* Ag(AsF₆)F in Imma, no. 74: r2SCAN hole effective mass along the a axis 4.7 m_e